{"compound": "kesterite Cu2ZnGeS4", "space_group": "I-4", "method": "BLYP", "formation enthalpy [eV/atom]": -0.49}
{"compound": "tetragonal La₈Ge₅Bi", "space_group": "No. 82", "method": "r2SCAN", "bulk modulus K [GPa]": 52}
{"compound": "B₂O₃–Al₂O₃–SiO₂ glass (25.6 mol% B₂O₃, 24.8 mol% Al₂O₃, 49.6 mol% SiO₂)", "method": "r2SCAN+rVV10", "remark": "a learned potential made the glass", "material density [g cm⁻³]": 2.319, "elastic modulus [GPa]": 62.596, "average cation coordination number": 3.768, "avg. bond length [Å]": 1.610, "per-atom formation energy [eV/atom]": -2.862}
{"compound": "monoclinic InPtPd₆", "space_group": "No. 12", "method": "r2SCAN", "bulk modulus K [GPa]": 183}
{"compound": "orthorhombic BeLiNaF₄", "space_group": "No. 62", "method": "r2SCAN", "rms displacement of Be along the a axis at 298 K [Å]": 0.109, "rms displacement of Be along the b axis at 298 K [Å]": 0.106, "rms displacement of Be along c at 298 K [Å]": 0.091, "rms displacement of F along the a axis at 298 K [Å]": 0.119, "rms displacement of F along the b axis at 298 K [Å]": 0.118, "rms displacement of F along c at 298 K [Å]": 0.107}
{"compound": "Ag2AuF", "space_group": "P4/mmm", "method": "r2SCAN", "shear modulus of elasticity [GPa]": 12.5, "Young's modulus E [GPa]": 36.2, "Poisson's coefficient ν": 0.45, "D_calc [g cm⁻³]": 11.7, "modulus of hydrostatic compression [GPa]": 115, "AU": 7.8}
{"compound": "Zr2Cr2Si2C", "space_group": "C2/m", "method": "r2SCAN", "magnetic moment [μB/atom]": 0.00}
{"compound": "monoclinic In₅S₅Cl", "space_group": "No. 11", "method": "r2SCAN", "elastic tensor component C11 [GPa]": 71.5, "elastic tensor component C12 [GPa]": 23.0, "elastic tensor component C13 [GPa]": 23.1, "elastic tensor component C22 [GPa]": 82.4, "elastic tensor component C23 [GPa]": 28.4, "elastic tensor component C33 [GPa]": 47.0}
{"compound": "trigonal ordered Ga₀.₅Al₀.₅Sb", "space_group": "No. 156", "system": "-1% uniaxial strain along [0001]", "method": "r2SCAN", "V/N [Å³/atom]": 29.0}
{"compound": "orthorhombic ordered Mg₀.₂₅Zn₀.₇₅O", "space_group": "No. 25", "method": "PBEsol", "remark": "without LO-TO splitting", "highest Γ-point phonon frequency [1/cm]": 548}
{"compound": "orthorhombic PbCu₂Se₂O₆Br₂", "space_group": "No. 63", "method": "r2SCAN+U", "formation enthalpy [eV/atom]": -0.93}
{"compound": "Tb3CuSnS7", "space_group": "P63", "system": "Tb on Sn's site, in the growth that favours it most", "method": "r2SCAN with HSE06 band edges", "remark": "further charges may be stable", "defect formation energy of the 0 charge state for EF at the valence band edge [eV]": 2.29, "defect formation energy of the -1 charge state for EF at the valence band edge [eV]": 2.69}
{"compound": "cubic RuFeHfSi", "space_group": "No. 216", "method": "r2SCAN", "number of electrons in occupied 5d states per Hf atom": 3.1, "occupied Hf 5d band center relative to the valence band maximum [eV]": -3.29, "number of electrons in occupied 3d states per Fe atom": 7.0, "occupied Fe 3d band center relative to the valence band maximum [eV]": -1.65, "number of electrons in occupied 4d states per Ru atom": 7.5, "occupied Ru 4d band center relative to the valence band maximum [eV]": -3.05}
{"compound": "monoclinic LiAuF₄ (lithium tetrafluoroaurate)", "space_group": "No. 15", "system": "O at the F position, site 8f at 0.11 0.1 0.68, in the growth that favours it most", "method": "r2SCAN with HSE06 band edges", "formation energy with the Fermi level at midgap [eV]": 2.12}
{"compound": "Pt2RhZn", "space_group": "Pmm2", "method": "rSCAN", "remark": "doubtful: it includes the strain energy of another functional's geometry", "formation enthalpy [eV/atom]": -0.23}
{"compound": "bixbyite indium sesquioxide", "system": "Mg at the In position neighboring Zr at the In position", "method": "HSE06", "Eb (EF at midgap, positive = bound) [eV]": 0.48, "Eb (EF at the CBM, positive = bound) [eV]": 0.48, "Eb (neutral defects, positive = bound) [eV]": 2.32}
{"compound": "AlV3O6", "space_group": "R-3", "system": "(12-32) surface", "method": "r2SCAN", "γ_surf [J/m^2]": 1.42}
{"compound": "hexagonal CrB₂ (chromium diboride)", "space_group": "No. 194", "system": "neutral native B interstitial, 48-atom cell, Cr-rich", "method": "r2SCAN+rVV10", "E_form [eV]": 2.15}
{"compound": "Hf2PdSi2", "space_group": "Immm", "system": "at 4.5 GPa", "method": "HSEsol", "V/N [Å³/atom]": 15.8}
{"compound": "SiTe2", "space_group": "Ibam", "system": "-1.5% biaxial strain in the (001) plane", "method": "r2SCAN+D3(BJ)", "lowest zone-centre optic mode frequency (negative when imaginary) [1/cm]": 48.92}
{"compound": "monoclinic ScCdMgN", "space_group": "No. 10", "system": "3 + 3 superlattice", "method": "HSE06", "DOS within ~0.4 eV of EF [states/eV per atom]": 0.342}
{"compound": "tetragonal ordered Mg₀.₄Zn₀.₆Se", "space_group": "No. 119", "method": "PBEsol", "conduction-band effective mass [m_e]": 0.13}
{"compound": "monoclinic C₃₂H₂₂CuF₂N₆S₄", "space_group": "No. 12", "method": "r2SCAN+rVV10", "V/N [Å³/atom]": 11.8}
{"compound": "orthorhombic GaZn₂ZrHf", "space_group": "No. 38", "method": "r2SCAN", "DOS at the Fermi level [per eV per atom]": 0.40}